DFT results

- α-NaNH2 in Fddd: r²SCAN unit cell volume (Z = 16) 720.6 Å³
- RbBiO3 in Pm-3m, no. 221: PW91 volume of the unit cell 82.01 Å³, number of formula units Z 1
- Zn5SSe2Te2 in R3m, no. 160: PET-OMAD-S (machine-learned potential) cell volume V (hexagonal axes) 583.7 Å³, number of atoms in the cell 30, volume per atom 19.46 Å³
- Sc2CBr2 in P-3m1, no. 164: r²SCAN cell volume 103.3 Å³, number of atoms in the cell 5
- Ni2Be3Ge in P-3m1, no. 164: r²SCAN unit cell volume (Z = 1) 58.68 Å³, volume per atom 9.780 Å³
- Sr3Ca5N4F4 in Cm, no. 8: LDA unit cell volume (32 atoms) 504.4 Å³, volume per atom 15.76 Å³
- CaAu2O4 in I41/a: r²SCAN+D3(BJ) conventional cell volume 358.8 Å³, number of atoms in the cell 28
- ZrTiIr in Imma, no. 74: PET-MAD-S 1.6 (machine-learned potential) volume of the conventional unit cell (Z = 4) 214.1 Å³
- PdCo4 in C2/m, no. 12: PBEsol cell volume 113.3 Å³, number of formula units Z 2
- SrCu in P6_3/mmc, no. 194: r²SCAN cell volume V 249.0 Å³, number of atoms in the cell 8, volume per atom 31.13 Å³
- RuCoZn6 in Pmm2, no. 25: HSE06 cell volume V (Z = 1) 106.3 Å³, volume per atom 13.29 Å³
- MgN2 in I4/mmm: rev-vdW-DF2 volume of the unit cell (6 atoms) 60.75 Å³
- ArTl2BaO2 in R-3m, no. 166: rev-vdW-DF2 unit-cell volume (hexagonal axes, 18 atoms) 483.1 Å³
- Zr3Ti2VC6 in C2/m, no. 12: PET-OMAD-S (machine-learned potential) cell volume V (24 atoms) 265.5 Å³, volume per atom 11.06 Å³
- Ga2AlN3 in P6_3mc, no. 186: PBEsol unit cell volume (12 atoms) 133.0 Å³
- Ca3La3CdPb in R-3m, no. 166: PBE unit cell volume (hexagonal axes, Z = 3) 823.4 Å³